Computed values

formula; space group; case; theory; remark; result; experiment
AlGe₅Bi₂; P6₃/mmc; -; r2SCAN+rVV10; -; net spin moment 0.00 μB/atom; -
HfNiCu; Cmcm; -; r2SCAN; -; "reflectance at a wavelength of 450 nm 54 %; reflectance at a wavelength of 550 nm 52 %; reflectance at a wavelength of 633 nm 51 %; reflectance at a wavelength of 650 nm 52 %"; -
ZnTl₂GeCl₆; R3̄; -; HSE06; -; "theoretical minimum direct energy gap 3.57 eV; theoretical band gap including spin-orbit coupling 2.90 eV; theoretical min. direct gap (incl. SOC) 3.56 eV"; -
FeDyC₂; Amm2; dilute limit of Ti doping; r2SCAN; "it replaces Fe; with a chemical potential of 0.0 eV for the replaced atom"; ΔH_sol (elemental solute reference) 0.01 eV; -
AlCuMn₄C₂; P6̄m2; -; r2SCAN; -; "mean net atomic charge of Mn from Bader analysis 0.69 e; mean net atomic charge of Cu from Bader analysis -0.37 e; mean net atomic charge of Al from Bader analysis 0.32 e; mean net atomic charge of C from Bader analysis -1.35 e"; -
Rb2NaAgSe2; Ibam; -; r2SCAN+rVV10; -; conduction-band effective mass 0.24 m_0; -
CdPb₃Te₂S₂; Pmmm; -; GAM; -; heat of formation -0.22 eV atom⁻¹; -
1T-SnSe2; P-3m1; +1.5% biaxial strain in the (10-10) plane, other dimensions held; HSE06+D3; -; conduction-band effective mass 0.38 m_0; unstrained SnSe2 (trigonal, P-3m1): electron mass = 2.9 m_e (density-of-states)
AuCd-type PtMo; -; -; r2SCAN; -; "unscreened Drude plasma energy 5.22 eV; minimum unscreened ħω_p over polarizations 3.62 eV; energy of the lowest plasmon mode 12.81 eV; solar-weighted absorptance of an optically thick sample 38 %; light transmittance τv of a 10 nm layer 13 %; width of the hyperbolic region 0.00 eV"; -
VLiHP₃O₁₀; P2/c; -; r2SCAN+U; -; "energy above the ground-state hull 46 meV per atom; mass density 2.42 g/cm3"; -
GaCu₂Y₃; P3̄m1; -; r2SCAN; -; average interband ε₂ between 800 and 2500 nm 29; -
GdV6Sn6; P6/mmm; -; r2SCAN; -; "5d orbital population per Gd atom (occupied states) 2.5; band center ε_5d − EF of occupied Gd states -2.47 eV; 4f orbital population per Gd atom (occupied states) 7.0; band center ε_4f − EF of occupied Gd states -5.31 eV; 3d orbital population per V atom (occupied states) 3.9; band center ε_3d − EF of occupied V states -1.59 eV"; -